Computed values

francium barium arsenide FrBaAs [Pnma] / r2SCAN+rVV10 / principal component of the electric field gradient at the francium site 10.9 ×10²¹ V/m² / (V_xx − V_yy)/V_zz at the Fr site 0.81 / principal component of the electric field gradient at the barium site 7.16 ×10²¹ V/m² / (V_xx − V_yy)/V_zz at the Ba site 0.31 / Ba NQCC (absolute value) 40.8 MHz / highest nuclear quadrupole resonance frequency of barium 20.7 MHz
C₄H₆N₈O₄ [Fdd2] / r2SCAN+rVV10 / mean Bader charge on carbon atoms 1.23 e / mean Bader charge on hydrogen atoms 0.40 e / mean Bader charge on oxygen atoms -0.54 e / mean Bader charge on nitrogen atoms -0.65 e
ordered Ga₀.₃Al₀.₇ [C2/m] / r2SCAN meta-GGA / average Bader volume of Ga 19.7 Å3 / average Bader volume of Al 14.7 Å3
Ag₂InBS₄ [I4̄] / DFT (PBEsol) / bulk modulus 79 GPa